Simulation summary

DFT-r2SCAN predicts that D03 FeCo$_3$ (temp. 600 K) has a frequency below which heat is carried (50%) of 169 cm-1 and a frequency below which heat is carried (90%) of 232 cm-1.

DFT-r2SCAN predicts that KYbSiS4 in P21 (at 300 K) has a frequency below which heat is carried (50%) of 32 cm-1 and a frequency below which heat is carried (90%) of 62 cm-1.

DFT-r2SCAN gives Ba$_2$RhNbO$_6$ in Fm$\bar{3}$m, cubic (temp. 600 K) a frequency below which heat is carried (50%) of 80 cm-1 and a frequency below which heat is carried (90%) of 297 cm-1.

DFT-r2SCAN gives BaMnP2S8 in P-3 (at 300 K) a frequency below which heat is carried (50%) of 45 cm-1 and a frequency below which heat is carried (90%) of 201 cm-1.